DFT-HSE06 run on BaLaGa3O7 (Cmm2) finished: magnetic moment = 0.00 μB/formula unit
LAK run on CaLu2CrO6 (R-3) (remark: another spin order may be lower) finished: magnetic moment = 2.0 μB/formula unit